Compound, Space group, Functional, Result
Ti₃Sn, "Pm3̄m, #221", r²SCAN with spin–orbit coupling, orbital moment μL of Ti for spins parallel to the a axis -0.014 Bohr magnetons; orbital moment μL of Sn for spins parallel to the a axis -0.002 Bohr magnetons
Ti2NbFe3, P4/mmm, r²SCAN with spin–orbit coupling, orbital moment μL of Nb for spins parallel to the a axis -0.013 Bohr magnetons
Ca₇CuPt₂O₁₂, "C2, #5", r²SCAN with spin–orbit coupling, μ_orb of Cu (spins ∥ [401]) 0.019 Bohr magnetons; Cu orbital moment for magnetization along [−0.12 0 1] 0.021 Bohr magnetons
RbCr(SO₄)₂, "P3̄, #147", r²SCAN with spin–orbit coupling, orbital magnetic moment of chromium with spins along c -0.028 Bohr magnetons; orbital moment μL of Cr for spins parallel to the a axis -0.028 Bohr magnetons